DFT results

With r2SCAN, we obtain for triclinic O11 Sr4 Zr4 (P1) a vibrational entropy (50 K) of 36 J/(mol K), a vibrational entropy (100 K) of 131 J/(mol K), a vibrational entropy (200 K) of 317 J/(mol K), a vibrational entropy (298 K) of 464 J/(mol K), a vibrational entropy (600 K) of 764 J/(mol K) and a vibrational entropy (1000 K) of 998 J/(mol K).

Calculations on rhombohedral Ca1 O6 Sr2 Te1 (R3̄) with r2SCAN yield a vibrational entropy (50 K) of 23 J/(mol K), a vibrational entropy (100 K) of 70 J/(mol K), a vibrational entropy (200 K) of 160 J/(mol K), a vibrational entropy (298 K) of 232 J/(mol K), a vibrational entropy (600 K) of 384 J/(mol K) and a vibrational entropy (1000 K) of 506 J/(mol K).

With r2SCAN+rVV10, we obtain for cubic silver iodide (AgI) (F4̄3m) a vibrational entropy (50 K) of 34.4 J/(mol K), a vibrational entropy (100 K) of 61.4 J/(mol K), a vibrational entropy (200 K) of 93.8 J/(mol K), a vibrational entropy (298 K) of 113.2 J/(mol K), a vibrational entropy (600 K) of 147.8 J/(mol K) and a vibrational entropy (1000 K) of 173.2 J/(mol K). Measurements on AgI (phase not stated) find a standard entropy of 115.5 J/(mol K) (298 K).

With r2SCAN+rVV10, we obtain for orthorhombic Hg2 Mg1 S3 (Cmc2₁) a vibrational entropy (50 K) of 53.4 J/(mol K), a vibrational entropy (100 K) of 100.8 J/(mol K), a vibrational entropy (200 K) of 175.8 J/(mol K), a vibrational entropy (298 K) of 228.0 J/(mol K), a vibrational entropy (600 K) of 328.2 J/(mol K) and a vibrational entropy (1000 K) of 403.2 J/(mol K).